Simulation summary

monoclinic SrCa₂In₂N₄ (space group No. 8) / r²SCAN / mass per unit volume 4.87 g/cm³ / energy above the convex hull of competing phases 98 meV per atom / cohesive energy of the solid 3.94 eV/atom / electronic density of states at the Fermi level N(E_F) 0.03 per eV per atom